Calculated properties

r2SCAN+U gives Ni₃O₄ (#65) a B/G of 1.86, a P-wave velocity VP of 7.02 km s⁻¹, a transverse wave speed cT of 3.93 km s⁻¹, an average speed of sound of 4.37 km s⁻¹, a Debye temperature θD of 606 K and a theoretical minimum κL of 1.8 W/(m K). r2SCAN gives Pt₂Zn (#62) a N(EF) including spin-orbit coupling of 0.50 per eV per atom and an atomization energy per atom with SOC of 4.34 eV/atom. r2SCAN+rVV10 predicts that fluorite-type PtIn₂(110) on half-Heusler YPtSb(110) has a minimum atom–atom distance between film and substrate of 2.74 angstrom and an interfacial dipole energy of 0.71 eV. r2SCAN+rVV10 with HSE06 band edges predicts that Se vacancy in WMo3Se8 (P-6m2) (site 2h at 1/3 2/3 0.44) has a number of unpaired electrons (q = 0) of 0.00 and a number of unpaired electrons (q = -1) of 1.